| compound | symmetry | method | result |
|---|---|---|---|
| BiIn₂Ba₅ | No. 140 | r2SCAN meta-GGA | volume of the unit cell (32 atoms) 1426 Å³ |
| KH₂I | No. 11 | HSE06+D3 | volume of the unit cell (Z = 2) 230.7 Å³ |
| Tl₂O₃ | No. 60 | r2SCAN meta-GGA | volume of the unit cell (20 atoms) 280.0 Å³ |
| Mo₂GeSi₃ | No. 99 | r2SCAN meta-GGA | volume of the unit cell 82.64 Å³; number of atoms in the cell 6 |
| Cs2YPaSe4 | P2/m | r2SCAN+rVV10 | volume of the unit cell 259.6 Å³; number of atoms in the cell 8 |
| Ca₃Li₂ | No. 139 | r2SCAN meta-GGA | volume of the unit cell (Z = 2) 347.7 Å³ |
| Hg4Zn2Se5Te | P3m1 | DFT (PBEsol) | volume of the unit cell (12 atoms) 332.2 Å³; volume per atom 27.68 Å³ |
| IrNi₃Y₂ | No. 166 | DFT (PBEsol) | volume of the unit cell (hexagonal axes) 277.6 Å³; number of formula units Z 3 |
| ReCaSrC₂ | No. 62 | r2SCAN meta-GGA | volume of the unit cell (Z = 4) 396.8 Å³ |
| PtPd4RuSi3 | Pm | SevenNet-0 (machine-learned potential) | volume of the unit cell (Z = 1) 130.4 Å³ |
| BaV2Sb2 | Pmm2 | r2SCAN meta-GGA | volume of the unit cell (Z = 3) 425.1 Å³ |
| 2H delafossite CoAgO₂ | - | r2SCAN meta-GGA | volume of the unit cell (Z = 2) 86.96 Å³ |
| LiCo(SO4)2 | P-4 | r2SCAN+U | volume of the unit cell 175.2 Å³; number of formula units Z 1 |
| Pb3(B3O7)(NO3) | Pnma | r2SCAN+rVV10 | volume of the unit cell 898.3 Å³; number of atoms in the cell 68 |
| Ga₂ZnGeN₄ | No. 6 | r2SCAN meta-GGA | volume of the unit cell (Z = 1) 91.17 Å³ |
| Ta5Ti3C4 | Cm | DFT (PBEsol) | volume of the unit cell (Z = 2) 318.1 Å³ |
| InCuAuHf | No. 216 | r2SCAN+rVV10 | volume of the unit cell 280.0 Å³; number of atoms in the cell 16 |
| Rb2FeF6 | I4/mmm | r2SCAN meta-GGA | volume of the unit cell (18 atoms) 305.5 Å³ |
| SbBN₂ | No. 160 | MACE-MPA-0 (machine-learned potential) | volume of the unit cell (hexagonal axes, 12 atoms) 129.4 Å³ |
| PtSiS | P213 | r2SCAN meta-GGA | volume of the unit cell 196.0 Å³; number of formula units Z 4 |
| Al₃Os₂ | No. 139 | r2SCAN meta-GGA | volume of the unit cell 136.7 Å³; number of formula units Z 2 |
| MoZrO₄F₂ | No. 47 | RPBE | volume of the unit cell 131.7 Å³; number of atoms in the cell 8; volume per atom 16.47 Å³ |
| cubic ZrBaO₃ | - | DFT (PBE) | volume of the unit cell (5 atoms) 76.01 Å³ |
| trigonal Te | - | PBE+D3(BJ) | volume of the unit cell (3 atoms) 95.30 Å³ |